DFT results

Ca6Ag2Al (Fmmm) / r²SCAN / unit cell volume (36 atoms): 1118 Å³
As2 Ba1 O5 Zn1 (No. 63) / r²SCAN / volume of the unit cell: 594.4 Å³ / number of formula units Z: 4